When NiScF6 (R-3) (at 300 K) is calculated with r2SCAN+U, the lattice component of thermal conductivity (κ<sub>l</sub>) is 5.7 W/(m K), the κ<sub>L</sub> (isotopically pure) is 5.7 W/(m K), the phonon thermal conductivity for a grain size of 100 nm is 4.8 W/(m K), the lattice thermal diffusivity is 2.1 mm²/s, the isochoric heat capacity per unit volume is 2.66 MJ/(m³ K) and the heat-capacity-weighted anharmonic linewidth (% of frequency) is 2.9.
When monoclinic manganese chromium oxide (Mn<sub>5</sub>CrO<sub>12</sub>) (C2/m, #12) (T = 600 K) is calculated with r2SCAN+U+rVV10, the lattice component of thermal conductivity (κ<sub>l</sub>) is 24 W/(m K), the κ<sub>L</sub> (isotopically pure) is 24 W/(m K), the phonon thermal conductivity for a grain size of 100 nm is 18 W/(m K), the lattice thermal diffusivity is 6.6 mm²/s, the isochoric heat capacity per unit volume is 3.58 MJ/(m³ K) and the heat-capacity-weighted anharmonic linewidth (% of frequency) is 1.4.
When orthorhombic erbium gallium sulfide (Er<sub>3</sub>GaS<sub>6</sub>) (Cmc2<sub>1</sub>, #36) (T = 600 K) is calculated with r2SCAN meta-GGA, the phononic part of the thermal conductivity for heat flow along the crystallographic a axis is 1.8 W/(m K), the lattice thermal conductivity κ<sub>l</sub> in the b direction is 1.3 W/(m K) and the lattice thermal conductivity along the c axis is 1.9 W/(m K).
When monoclinic sodium osmium oxide (Na<sub>5</sub>OsO<sub>6</sub>) (C2/m, #12) (T = 300 K) is calculated with r2SCAN meta-GGA, the lattice component of thermal conductivity (κ<sub>l</sub>) is 2.6 W/(m K), the κ<sub>L</sub> (isotopically pure) is 2.7 W/(m K), the phonon thermal conductivity for a grain size of 100 nm is 2.2 W/(m K), the lattice thermal diffusivity is 0.93 mm²/s, the isochoric heat capacity per unit volume is 2.84 MJ/(m³ K) and the heat-capacity-weighted anharmonic linewidth (% of frequency) is 4.0.
We ran r2SCAN+rVV10 on monoclinic YSbSe<sub>3</sub> (P2<sub>1</sub>/m, #11) (T = 300 K) and found that its lattice component of thermal conductivity (κ<sub>l</sub>) is 3.2 W/(m K), its κ<sub>L</sub> (isotopically pure) is 3.2 W/(m K), its phonon thermal conductivity for a grain size of 100 nm is 2.0 W/(m K), its lattice thermal diffusivity is 2.2 mm²/s, its isochoric heat capacity per unit volume is 1.41 MJ/(m³ K) and its heat-capacity-weighted anharmonic linewidth (% of frequency) is 1.4.
We ran r2SCAN meta-GGA on monoclinic strontium silver oxide (SrAgO<sub>2</sub>) (C2/m, #12) (T = 600 K) and found that its phononic part of the thermal conductivity for heat flow along the crystallographic a axis is 3.2 W/(m K), its lattice thermal conductivity κ<sub>l</sub> in the b direction is 2.5 W/(m K) and its lattice thermal conductivity along the c axis is 2.4 W/(m K).
When BaAu2GeSe2S2 (C2) (at 600 K) is calculated with r2SCAN+rVV10, the lattice component of thermal conductivity (κ<sub>l</sub>) is 0.60 W/(m K), the κ<sub>L</sub> (isotopically pure) is 0.60 W/(m K), the phonon thermal conductivity for a grain size of 100 nm is 0.52 W/(m K), the lattice thermal diffusivity is 0.38 mm²/s, the isochoric heat capacity per unit volume is 1.56 MJ/(m³ K) and the heat-capacity-weighted anharmonic linewidth (% of frequency) is 7.2.
We ran r2SCAN meta-GGA on tetragonal silver cadmium oxide (Ag<sub>2</sub>CdO<sub>4</sub>) (I4<sub>1</sub>/a, #88) (T = 300 K) and found that its phononic part of the thermal conductivity for heat flow along the crystallographic a axis is 6.6 W/(m K), its lattice thermal conductivity κ<sub>l</sub> in the b direction is 6.6 W/(m K) and its lattice thermal conductivity along the c axis is 6.2 W/(m K).
When monoclinic bismuth aluminum sulfide (BiAlS<sub>3</sub>) (P2<sub>1</sub>/c, #14) (T = 600 K) is calculated with r2SCAN+rVV10, the lattice component of thermal conductivity (κ<sub>l</sub>) is 0.98 W/(m K), the κ<sub>L</sub> (isotopically pure) is 0.99 W/(m K), the phonon thermal conductivity for a grain size of 100 nm is 0.82 W/(m K), the lattice thermal diffusivity is 0.58 mm²/s, the isochoric heat capacity per unit volume is 1.70 MJ/(m³ K) and the heat-capacity-weighted anharmonic linewidth (% of frequency) is 5.7.
We ran r2SCAN+U on trigonal bismuth manganese indium oxide (BiMnInO<sub>6</sub>) (P-31c, #163) (T = 600 K) and found that its lattice component of thermal conductivity (κ<sub>l</sub>) is 4.8 W/(m K), its κ<sub>L</sub> (isotopically pure) is 4.8 W/(m K), its phonon thermal conductivity for a grain size of 100 nm is 3.4 W/(m K), its lattice thermal diffusivity is 1.5 mm²/s, its isochoric heat capacity per unit volume is 3.23 MJ/(m³ K) and its heat-capacity-weighted anharmonic linewidth (% of frequency) is 2.5.
We ran r2SCAN meta-GGA on cubic ordered ZnSe<sub>0.75</sub>S<sub>0.25</sub> (P-43m, #215) (T = 600 K) and found that its lattice component of thermal conductivity (κ<sub>l</sub>) is 7.3 W/(m K), its κ<sub>L</sub> (isotopically pure) is 7.4 W/(m K), its phonon thermal conductivity for a grain size of 100 nm is 3.8 W/(m K), its lattice thermal diffusivity is 3.9 mm²/s, its isochoric heat capacity per unit volume is 1.86 MJ/(m³ K) and its heat-capacity-weighted anharmonic linewidth (% of frequency) is 3.4.
When monoclinic Na<sub>2</sub>MgSiO<sub>4</sub> (Pc, #7) (T = 600 K) is calculated with r2SCAN meta-GGA, the lattice component of thermal conductivity (κ<sub>l</sub>) is 3.2 W/(m K), the κ<sub>L</sub> (isotopically pure) is 3.2 W/(m K), the phonon thermal conductivity for a grain size of 100 nm is 2.7 W/(m K), the lattice thermal diffusivity is 1.1 mm²/s, the isochoric heat capacity per unit volume is 2.97 MJ/(m³ K) and the heat-capacity-weighted anharmonic linewidth (% of frequency) is 5.1.
When orthorhombic SrCuScTe<sub>2</sub>Se (Cmcm, #63) (T = 300 K) is calculated with r2SCAN+rVV10, the lattice component of thermal conductivity (κ<sub>l</sub>) is 2.3 W/(m K), the κ<sub>L</sub> (isotopically pure) is 2.3 W/(m K), the phonon thermal conductivity for a grain size of 100 nm is 1.8 W/(m K), the lattice thermal diffusivity is 1.5 mm²/s, the isochoric heat capacity per unit volume is 1.57 MJ/(m³ K) and the heat-capacity-weighted anharmonic linewidth (% of frequency) is 2.8.
We ran r2SCAN meta-GGA on triclinic scandium zirconium oxide (Sc<sub>4</sub>Zr<sub>3</sub>O<sub>12</sub>) (P-1, #2) (T = 600 K) and found that its phononic part of the thermal conductivity for heat flow along the crystallographic a axis is 2.2 W/(m K), its lattice thermal conductivity κ<sub>l</sub> in the b direction is 2.3 W/(m K) and its lattice thermal conductivity along the c axis is 2.2 W/(m K).
We ran r2SCAN meta-GGA on tetragonal copper titanium telluride (Cu<sub>4</sub>TiTe<sub>4</sub>) (I-42m, #121) (T = 600 K) and found that its phononic part of the thermal conductivity for heat flow along the crystallographic a axis is 1.9 W/(m K), its lattice thermal conductivity κ<sub>l</sub> in the b direction is 1.9 W/(m K) and its lattice thermal conductivity along the c axis is 1.6 W/(m K).
When tetragonal Cu<sub>2</sub>BeSiS<sub>4</sub> (I-42m, #121) (T = 300 K) is calculated with r2SCAN meta-GGA, the phononic part of the thermal conductivity for heat flow along the crystallographic a axis is 10 W/(m K), the lattice thermal conductivity κ<sub>l</sub> in the b direction is 10 W/(m K) and the lattice thermal conductivity along the c axis is 9.2 W/(m K).
When monoclinic KTbGeS<sub>4</sub> (P2<sub>1</sub>, #4) (T = 600 K) is calculated with r2SCAN+rVV10, the lattice component of thermal conductivity (κ<sub>l</sub>) is 0.65 W/(m K), the κ<sub>L</sub> (isotopically pure) is 0.65 W/(m K), the phonon thermal conductivity for a grain size of 100 nm is 0.58 W/(m K), the lattice thermal diffusivity is 0.40 mm²/s, the isochoric heat capacity per unit volume is 1.63 MJ/(m³ K) and the heat-capacity-weighted anharmonic linewidth (% of frequency) is 6.9.
When monoclinic Pb<sub>2</sub>UTeO<sub>8</sub> (P2<sub>1</sub>/c, #14) (T = 300 K) is calculated with r2SCAN meta-GGA, the phononic part of the thermal conductivity for heat flow along the crystallographic a axis is 2.1 W/(m K), the lattice thermal conductivity κ<sub>l</sub> in the b direction is 2.3 W/(m K) and the lattice thermal conductivity along the c axis is 2.3 W/(m K).
When pyrite-type PdN<sub>2</sub> (T = 300 K) is calculated with r2SCAN meta-GGA, the lattice component of thermal conductivity (κ<sub>l</sub>) is 15 W/(m K), the κ<sub>L</sub> (isotopically pure) is 16 W/(m K), the phonon thermal conductivity for a grain size of 100 nm is 10 W/(m K), the lattice thermal diffusivity is 5.1 mm²/s, the isochoric heat capacity per unit volume is 2.91 MJ/(m³ K) and the heat-capacity-weighted anharmonic linewidth (% of frequency) is 1.6.
When orthorhombic barium oxide (BaO<sub>3</sub>) (Aea2, #41) (T = 300 K) is calculated with r2SCAN meta-GGA, the lattice component of thermal conductivity (κ<sub>l</sub>) is 2.0 W/(m K), the κ<sub>L</sub> (isotopically pure) is 2.0 W/(m K), the phonon thermal conductivity for a grain size of 100 nm is 1.6 W/(m K), the lattice thermal diffusivity is 1.0 mm²/s and the isochoric heat capacity per unit volume is 2.00 MJ/(m³ K).
We ran r2SCAN+U on CrF3 (R-3c) (at 300 K) and found that its phononic part of the thermal conductivity for heat flow along the crystallographic a axis is 16 W/(m K), its lattice thermal conductivity κ<sub>l</sub> in the b direction is 16 W/(m K) and its lattice thermal conductivity along the c axis is 26 W/(m K).
We ran r2SCAN meta-GGA on RuP3O9 (P-1) (at 300 K) and found that its phononic part of the thermal conductivity for heat flow along the crystallographic a axis is 6.6 W/(m K), its lattice thermal conductivity κ<sub>l</sub> in the b direction is 5.1 W/(m K) and its lattice thermal conductivity along the c axis is 5.8 W/(m K).
We ran r2SCAN meta-GGA on orthorhombic magnesium aluminum tantalum nitride (Mg<sub>2</sub>AlTaN<sub>4</sub>) (Pmn2<sub>1</sub>, #31) (T = 300 K) and found that its lattice component of thermal conductivity (κ<sub>l</sub>) is 48 W/(m K), its κ<sub>L</sub> (isotopically pure) is 49 W/(m K), its phonon thermal conductivity for a grain size of 100 nm is 15 W/(m K), its lattice thermal diffusivity is 21 mm²/s, its isochoric heat capacity per unit volume is 2.31 MJ/(m³ K) and its heat-capacity-weighted anharmonic linewidth (% of frequency) is 0.45.
When Si5O(PO4)6 (R-3) (at 600 K) is calculated with r2SCAN meta-GGA, the phononic part of the thermal conductivity for heat flow along the crystallographic a axis is 4.8 W/(m K), the lattice thermal conductivity κ<sub>l</sub> in the b direction is 4.8 W/(m K) and the lattice thermal conductivity along the c axis is 4.2 W/(m K).